Calculated properties

Formula & Symmetry & Functional & Result \\
\hline
monoclinic Y2InN3 & C2/m, No. 12 & DFT (PBEsol) & unit-cell volume 329.7 Å³; number of formula units Z 4 \\
tetragonal Cu2GaAlS4 & P-4m2, No. 115 & r2SCANh & volume of the conventional unit cell 147.5 Å³; number of formula units Z 1 \\
wurtzite aluminum antimonide & - & revPBE & unit-cell volume (Z = 2) 122.2 Å³ \\
orthorhombic VSi & Cmmm, No. 65 & DFT (PBE) & unit cell volume 52.04 Å³; number of formula units Z 2 \\
cubic HfPdPb & F-43m, No. 216 & OFR2 & volume of the unit cell (12 atoms) 257.4 Å³ \\
Be16TeSe7S8 & I-42m & r2SCANh & cell volume 1025 Å³; number of formula units Z 2 \\
orthorhombic TaW4 & Fmmm, No. 69 & DFT (PBEsol) & cell volume (Z = 4) 320.8 Å³ \\
orthorhombic ErMnGe & Pnma, No. 62 & DFT (r2SCAN) & volume of the conventional unit cell (12 atoms) 231.5 Å³ \\
tetragonal Pt2Ag3 & I4/mmm, No. 139 & DFT (r2SCAN) & unit cell volume 163.2 Å³; number of formula units Z 2; volume per atom 16.32 Å³ \\
tetragonal Ca4CI4 & I4/mmm, No. 139 & DFT (PBEsol) & unit cell volume 510.7 Å³; number of formula units Z 2; volume per atom 28.37 Å³ \\
orthorhombic Ni3V2O8 (nickel orthovanadate) & Pmna, No. 53 & r2SCAN+U & unit cell volume 277.9 Å³; number of formula units Z 2; volume per atom 10.69 Å³ \\
cubic Cu2As & Fm-3m, No. 225 & HSE12 & volume of the unit cell 183.8 Å³; number of atoms in the cell 12 \\
rhombohedral ordered In0.25Ga0.25Al0.5Sb & R3m, No. 160 & rSCAN & conventional cell volume (hexagonal axes) 738.6 Å³; number of atoms in the cell 24 \\
tetragonal MgHfAu2 & P4/mmm, No. 123 & DFT (r2SCAN) & cell volume V 73.68 Å³; number of formula units Z 1 \\
chalcopyrite AgAlS2 & I-42d & DFT-LDA & unit-cell volume 321.0 Å³; number of atoms in the cell 16; volume per atom 20.06 Å³ \\
orthorhombic CsUNpO6 & Imma, No. 74 & DFT (r2SCAN) & unit cell volume (Z = 4) 695.5 Å³ \\
monoclinic Ni4AgSn & C2/m, No. 12 & SevenNet-0 (machine-learned potential) & conventional cell volume (Z = 2) 162.8 Å³; volume per atom 13.56 Å³ \\
rhombohedral ordered YIn0.5Ga0.5O3 & R3, No. 146 & PET-MAD-S 1.6 (machine-learned potential) & volume of the conventional unit cell (hexagonal axes) 383.7 Å³; number of atoms in the cell 30; volume per atom 12.79 Å³ \\
tetragonal MgFeNi2C & P4/mmm, No. 123 & DFT-LDA & unit cell volume (Z = 1) 51.62 Å³; volume per atom 10.32 Å³ \\
tetragonal La3YCu4 & P4/mmm, No. 123 & DFT (r2SCAN) & unit cell volume 186.5 Å³; number of atoms in the cell 8 \\
cubic Fe2CoPb & F-43m, No. 216 & DFT (PBEsol) & volume of the unit cell (Z = 4) 216.4 Å³ \\
hexagonal Ca2HgCuP2 & P-6m2, No. 187 & hybrid DFT (HSE06) & unit-cell volume 126.5 Å³; number of formula units Z 1; volume per atom 21.09 Å³ \\
Sr2LaTaO6 & P21 & DFT (r2SCAN) & unit-cell volume 299.4 Å³; number of formula units Z 2 \\
orthorhombic AgTaSe3 & Cmcm, No. 63 & r2SCAN+D4 & conventional cell volume (Z = 4) 422.2 Å³ \\
trigonal Ge7C & P3m1, No. 156 & GFN1-xTB (tight binding) & conventional cell volume (16 atoms) 343.8 Å³; volume per atom 21.49 Å³ \\
NpB6 & P4/mmm & DFT (PBEsol) & unit cell volume (7 atoms) 66.65 Å³ \\
trigonal Rb2KSc(BO3)2 & P-3m1, No. 164 & hybrid DFT (HSE06) & unit cell volume (12 atoms) 170.2 Å³ \\
trigonal Ga2Sb2NP3 & P3m1, No. 156 & DFT (PBEsol) & volume of the conventional unit cell 172.1 Å³; number of formula units Z 1 \\
monoclinic Cu2GaAl & C2/m, No. 12 & DFT (r2SCAN) & cell volume 106.9 Å³; number of formula units Z 2 \\
trigonal BaTaNbF6 & P312, No. 149 & optPBE-vdW & volume of the conventional unit cell 139.2 Å³; number of formula units Z 1 \\
tetragonal YHfNb2Ge2 & P4mm, No. 99 & optB86b-vdW & conventional cell volume 116.3 Å³; number of formula units Z 1 \\
scandium aluminate perovskite & Pnma, No. 62 & PBEsol, at 300 K with vibrations, on the crystal relaxed again in that & unit-cell volume (20 atoms) 187.4 Å³ \\